Simulation summary

| compound | symmetry | theory | formation energy [eV per atom] |
|---|---|---|---|
| C24H32Lu2O22 | P-1 | r²SCAN+rVV10 | -0.88 |
| trigonal CGeSn | P-3, No. 147 | r²SCAN | 0.05 |
| orthorhombic Ba2GaPt3 | Pmm2, No. 25 | r²SCAN | -0.84 |
| trigonal C6Hf5Nb | P-3m1, No. 164 | r²SCAN | -1.08 |